Formula; Space group; Theory; Volume of the unit cell [Å³]; Number of atoms in the cell
TiTc3; P4/mmm; r²SCAN; 58.00; 4